First-principles data

- Zr2Rh5GaB2 in #127: DFT-r2SCAN volume 13 Å³ per atom
- Ba2Nb2O7 in #36, p-type carriers: HSE06 + spin-orbit coupling Seebeck coefficient at 300 K (doping 1e+18 per cm³) 734 μV/K, Seebeck coefficient at 300 K (doping 1e+19 per cm³) 536 μV/K, Seebeck coefficient at 300 K (doping 1e+20 per cm³) 336 μV/K, Seebeck coefficient at 300 K (doping 1e+21 per cm³) 129 μV/K
- Y4GeSb2Te in #10: r2SCAN+rVV10 interband ε2 (0.5 eV) 20, interband ε2 (0.75 eV) 10, interband ε2 (1 eV) 13, interband ε2 (1.25 eV) 12, interband ε2 (1.5 eV) 11, interband ε2 (2 eV) 12
- SrPt3O6 in #65: DFT-r2SCAN formation energy -1.2 eV per atom
- CaAu9Bi2 in #166: DFT-r2SCAN computed band gap 0.0 eV
- trinickel disulfide in #63: DFT-r2SCAN hydrostatic bulk modulus 136 GPa
- In3AlP4 in #160, lattice parameters set to In3AlAs4 values: DFT-HSE06 lowest optical phonon at the zone centre (negative if imaginary) 50.86 cm⁻¹
- Cu2ZnO4 in #160, neutral copper-site vacancy (6-fold site), cell size N_atoms = 28: DFT-PBEsol density of states within about 0.4 eV of the Fermi level 0.822 states/eV per atom
- C24H38Cu4I6N4O4 in #2: r2SCAN+rVV10 hole mass (at 20° from b) 7.5 m_e, hole mass (at 13° from a) 38 m_e
- FrCs4HBr4 in #87, +1.5% [100] uniaxial strain: DFT-r2SCAN lowest optical phonon at the zone centre (negative if imaginary) 12.03 cm⁻¹
- (112) FeNiSi4 surface in #141, without spin polarization: DFT-r2SCAN surface energy 1.6 J/m²
- Td-tantalum iridium telluride: r2SCAN+rVV10 nearest neighbours (Ir–Te) 2.65 Å, nearest neighbours (Ta–Te) 2.65 Å
- RbTlFeCl4 in P-1: r2SCAN+U+rVV10 shifted to the HSE06 gap onset of direct absorption at 1 per μm 3.87 eV, computed onset above band gap 0.23 eV, onset of direct absorption at 10 per μm 5.58 eV, direct absorption at 589 nm 0.00 per μm, efficiency of an ideal solar cell 0.5 μm thick by direct absorption 0.2 %
- C28H32N2Si2 in #2: r2SCAN+rVV10 shifted to the HSE06 gap computed onset above band gap 0.09 eV, onset of direct absorption at 10 per μm 3.24 eV, direct absorption at 589 nm 0.00 per μm, efficiency of an ideal solar cell 0.5 μm thick by direct absorption 2.6 %
- (11-20) Ti2InS surface in #160, film 6.7 angstroms in thickness: DFT-HSE06 density of states within about 0.2 eV of the Fermi level 0.547 states/eV per atom
- TlCuInF6 in #74: r2SCAN+U mean Bader basin volume (Tl) 32.6 Å³, mean Bader basin volume (Cu) 8.7 Å³, mean Bader basin volume (In) 11.2 Å³, mean Bader basin volume (F) 15.1 Å³
- Sr2CrO4Cl in Pbcm: r2SCAN+U mean phonon frequency (Sr) 132 cm-1, mean phonon frequency (Cr) 397 cm-1, mean phonon frequency (Cl) 138 cm-1, mean phonon frequency (O) 420 cm-1
- (100) LaRu2GeSi surface in #107, film 6.3 angstroms in thickness: r2SCAN+SOC (remark: doubtful: it includes the strain energy of another functional's geometry) surface energy 2.0 J/m²
- Mo3Ge2Si4 in #139: DFT-r2SCAN density of states within about 0.2 eV of the Fermi level 0.086 states/eV per atom
- Ti3S4 in P63/m: DFT-r2SCAN volume 19 Å³ per atom
- MoCrNiIr in #47: DFT-r2SCAN field gradient Vzz (Mo) 2.52 ×10²¹ V/m², quadrupole coupling size (Mo) 1.34 MHz, highest NQR line (Mo) 0.399 MHz, field gradient Vzz (Cr) -2.40 ×10²¹ V/m², field gradient's asymmetry (Cr) 0.29
- Y5ZnS4 in #87: DFT-r2SCAN permittivity at 633 nm (ε1) -4.1, permittivity at 633 nm (ε2) 10
- V2WRu in #123: DFT-r2SCAN resistivity times mean free path along worst axis 14.7 ×10⁻¹⁶ Ω m²
- cubic cobalt monoxide in #225, double counting: following, kelvin: 600: PBEsol+DMFT at 600 K magnetic ions' share of the states at the poorer edge of the gap by DMFT, taken as 0 if there is no gap or a wide band sets it 0.00 %